Computed values

hexagonal Ca(OH)Cl [P63mc, hexagonal], chlorine vacancy by r2SCAN with HSE06 band edges (remark: further charges may be stable) -> no. of unpaired e⁻ (charge +1) 0.00, no. of unpaired e⁻ (charge 0) 1, no. of unpaired e⁻ (charge -1) 0.00
monoclinic Sc4NiGa [C2/c, monoclinic] by DFT (r2SCAN) -> volume 20.6 A^3/atom
tetragonal KRb4CuO2Se [P4/mmm, tetragonal] by hybrid DFT (HSE06) -> ΔH_f -1.08 eV per atom
CsSmGeS4 [P212121] by DFT (r2SCAN) -> Kurtz–Perry effective second-harmonic generation coefficient d_KP 0.46 pm/V, d_max for E(2ω) ∥ E(ω) 0.63 pm/V, nonlinear optical Miller delta δ_M 0.011 pm/V
Sm3Rh4Sn13 [Pm-3n] by DFT (r2SCAN) -> bulk modulus 93 GPa
monoclinic Ag3TaF8 [C2/c, monoclinic] by DFT (r2SCAN) -> tantalum electric field gradient (V_zz) 20.6 ×10²¹ V/m², η_Q(Ta) 0.60, Ta NQCC (absolute value) 1580 MHz, highest NQR transition frequency for Ta 326 MHz
orthorhombic V2Co3 [Immm, orthorhombic], at 12 GPa by hybrid DFT (HSE06) (remark: doubtful: it relaxed to a cell whose proportions differ from the given one's by over 8%) -> lowest Γ-point phonon frequency excluding acoustic modes (imaginary reported as negative) -26.55 cm-1
trigonal Ir2NiSi6 [P-3m1, trigonal] by DFT (PBEsol) -> ΔH_f -0.53 eV per atom
tetragonal CeOCl [P4/nmm, tetragonal], at T = 600 K by r2SCAN+U -> median speed of heat-carrying phonons along the highest-κ direction 2.1 km/s, median heat-carrier lifetime in the most thermally conductive direction 2.1 ps
ZrNi9Sn2 [P4/mmm] by DFT (r2SCAN) -> ρ × λ (worst axis) 35.0 ×10⁻¹⁶ Ω m²
Os(0001)/LaAlO3(10−10) by r2SCAN+rVV10 (remark: this method failed a lab check: a work of adhesion's change between two substrates) -> work of separation W_sep 1.14 J/m^2, work of adhesion (limited to the metal's work of cohesion) 1.14 J/m^2, Young's contact angle 133 deg
Heusler FeCo2Ge, gallium substitutional on iron, 1-in-8 replacement by r2SCAN+rVV10 -> energy of substitution 0.43 eV
orthorhombic Y2Pt2Cu [Immm, orthorhombic] by DFT (r2SCAN) -> ΔH_f -1.02 eV per atom
tetragonal LaPtGe(1 1 0) surface [I41md, tetragonal] by DFT (PBEsol) -> WF 3.68 eV
Ca2Ga [Pnma] by DFT (r2SCAN) -> N(E_F) 0.75 per eV per atom
orthorhombic YPdScSe3 [Cmcm, orthorhombic] by DFT (r2SCAN) -> average partial charge on yttrium by Bader partitioning 1.93 e, average partial charge on palladium by Bader partitioning -0.30 e, average partial charge on scandium by Bader partitioning 1.77 e, average partial charge on selenium by Bader partitioning -1.13 e